When Cl on S's site in Rb2S2 (space group P-62m) (site 4h at 1/3 2/3 0.18, in the growth that favours it most) is calculated with r2SCAN+rVV10 with HSE06 band edges (remark: further charges may be stable), the ΔHf (EF = E_VBM + Eg/2) is 0.69 eV.

We ran r2SCAN+rVV10 on KAgMgS₂ (space group P2/c, monoclinic) and found that its mean K Bader volume is 22.9 Å^3, its mean Ag Bader volume is 23.9 Å^3, its mean Mg Bader volume is 6.0 Å^3 and its mean S Bader volume is 34.9 Å^3.

When La₃Mg₂Au₃Al (space group Amm2, orthorhombic) is calculated with DFT-r2SCAN, the minimum Au–Al interatomic distance is 2.70 Å, the minimum Mg–Au interatomic distance is 2.82 Å and the minimum La–Au interatomic distance is 3.13 Å.

When a MoNiB₂(001) slab (space group Pnma, orthorhombic) (t_film = 8.9 Å) is calculated with DFT-HSE06, the work function Φ is 4.60 eV.

We ran DFT-r2SCAN on Ag₂WO₂F₄ (space group Pbcn, orthorhombic) and found that its calculated min. direct gap (incl. SOC) is 2.77 eV.

We ran r2SCAN+rVV10 on La₆GeSb₂S₃ (space group C2/m, monoclinic) and found that its main component Vzz of the EFG tensor at Ge is -1.25 ×10²¹ V/m², its EFG asymmetry parameter η at the Ge site is 0.72, its magnitude of the Ge quadrupole coupling constant is 5.93 MHz, its max. NQR freq. (Ge) is 0.946 MHz, its main component Vzz of the EFG tensor at Sb is 2.04 ×10²¹ V/m² and its EFG asymmetry parameter η at the Sb site is 0.67.

We ran DFT-r2SCAN on BaMoFeP₂ (space group I-4m2, tetragonal) and found that its mean atomic volume is 20.1 Å^3/atom.

We ran DFT-r2SCAN on Y₃GaSe₂ (space group Immm, orthorhombic) and found that its mean atomic volume is 24.7 Å^3/atom.